Simulation summary

Formula	Space group	System	Theory	net magnetic moment μ [μ_B/atom]
NpSbSe	P4/nmm	-	r²SCAN	1.33
CoAuAg₂O₄	Pm	using the Na₂AuCoO₄ cell parameters	HSE06	0.00
CoCrP2	P21/m	(010) surface, 6.1 Å film	PBEsol	0.19
CNI	R3m	-	HSE06+D3	0.00
CuV₂O₆ (copper(II) metavanadate)	P1̄	+2% strain applied along the [001] axis	TASK	0.11
Mn2FeSn3	Cmmm	-	LDA	0.93
CoPdSr₂Si₂	P4̄m2	-	PBEsol+SOC	0.07
GaSc₃CN	P3̄m1	-	r²SCAN	0.04
monoclinic Li2SnO3	C2/c	-	r²SCAN	0.00
CuCoRu	P3̄m1	-	HSE06	1.07
Cu₂SrO₄	Cmmm	-	HSE06	0.00
Mg₂Ge₃O₈	P4₃32	-	r²SCAN	0.00